First-principles data

Formula; Symmetry; Theory; DOS(EF) [per eV per atom]
Sr2Pd3Ge4Si; P-4m2; r2SCAN; 0.38
Sr-Cu-Ga compound Sr2Cu2Ga; Immm; r2SCAN; 0.59
CaNiGeSi2; I4mm; r2SCAN; 0.27
Rh-Cu-Zn compound RhCu2Zn4; Cmmm; r2SCAN; 0.35
rhodium zinc germanide RhZn2Ge; P6_3/mmc; r2SCAN; 0.19
SrCa2; P-3m1; r2SCAN; 1.03
Y-Pd-Zn compound Y3PdZn3; Imm2; r2SCAN; 0.77
ordered Hf0.5Ti0.5Ga; P4/mmm; r2SCAN; 0.55
Sr-Pt-Al compound Sr3Pt5Al6; Pmmn; r2SCAN; 0.48
La2Ni2In3; C2/m; r2SCAN; 0.70
Y-Co-Al compound YCo3Al2; P6/mmm; r2SCAN; 0.67
sodium indium germanide NaInGe; F-43m; r2SCAN; 0.011